Calculated properties

Compound & Symmetry & Functional & Result \\
\hline
YRhPO & P4/nmm, #129 & SevenNet-l3i5 (machine-learned potential) & volume of the unit cell (8 atoms) 131.4 Å³ \\
Nb$_{3}$V$_{2}$Cr & Cmmm, #65 & HSEsol & volume of the unit cell (12 atoms) 178.3 Å³; volume per atom 14.86 Å³ \\
ordered CdSe$_{0.5}$Te$_{0.5}$ & R3m, #160 & r2SCAN+rVV10 & volume of the unit cell (hexagonal axes) 377.0 Å³; number of atoms in the cell 12; volume per atom 31.41 Å³ \\
ordered Na$_{0.5}$Li$_{0.5}$Cl & Fd-3m, #227 & PBE & volume of the unit cell 1281 Å³; number of atoms in the cell 64; volume per atom 20.01 Å³ \\
TiAs2 & Pnnm & r2SCAN & volume of the unit cell (24 atoms) 412.8 Å³; volume per atom 17.20 Å³ \\
NiCu4Be7 & R-3m & r2SCAN & volume of the unit cell (hexagonal axes, Z = 3) 329.4 Å³ \\
HfNBr & Pmmn & optB88-vdW & volume of the unit cell (Z = 2) 127.5 Å³ \\
TaPt$_{5}$ & C2/m, #12 & EAM (force field) & volume of the unit cell 186.5 Å³; number of formula units Z 2 \\
Sr$_{5}$Zn$_{4}$Al & P4/mmm, #123 & SevenNet-l3i5 (machine-learned potential) & volume of the unit cell 303.7 Å³; number of atoms in the cell 10 \\
Nb3Ru & P4/mmm & r2SCAN & volume of the unit cell (4 atoms) 66.84 Å³ \\
CaAl2Si2-type BaCd$_{2}$As$_{2}$ & - & r2SCAN+rVV10 & volume of the unit cell 136.1 Å³; number of formula units Z 1 \\
gallium orthophosphate & I-4, #82 & LDA & volume of the unit cell (Z = 2) 173.0 Å³ \\
PdIn$_{6}$ & P4/mmm, #123 & HSE06 & volume of the unit cell (7 atoms) 173.6 Å³ \\
MgZr$_{3}$As & Pm-3m, #221 & AM05 & volume of the unit cell (Z = 1) 124.3 Å³ \\
nickel carbodiimide & P6$_{3}$/mmc, #194 & SevenNet-l3i5 (machine-learned potential) & volume of the unit cell (8 atoms) 78.21 Å³ \\
Sc$_{2}$IrNi$_{2}$Pt & C2/c, #15 & PBEsol & volume of the unit cell 357.5 Å³; number of atoms in the cell 24; volume per atom 14.90 Å³ \\
ZrTi$_{2}$N$_{3}$ & C2/m, #12 & r2SCAN & volume of the unit cell (Z = 4) 250.9 Å³; volume per atom 10.46 Å³ \\
fcc Ar & Fm-3m & LDA & volume of the unit cell (4 atoms) 120.1 Å³ \\
Zn(H2PO2)2 & Pmma & r2SCAN & volume of the unit cell 255.0 Å³; number of formula units Z 2 \\
Sr2CuO2Cl2 & I4/mmm & rev-vdW-DF2 & volume of the unit cell 245.6 Å³; number of formula units Z 2; volume per atom 17.54 Å³ \\
SRO & I4/mcm, #140 & MACE-MPA-0 (machine-learned potential) & volume of the unit cell 251.0 Å³; number of atoms in the cell 20 \\
ZrSi2-type hafnium disilicide & - & LDA & volume of the unit cell 186.3 Å³; number of atoms in the cell 12 \\
YAg$_{4}$In & F-43m, #216 & r2SCAN & volume of the unit cell (24 atoms) 480.2 Å³; volume per atom 20.01 Å³ \\
BaMnSb$_{2}$ & I4/mmm, #139 & r2SCAN & volume of the unit cell 495.8 Å³; number of formula units Z 4 \\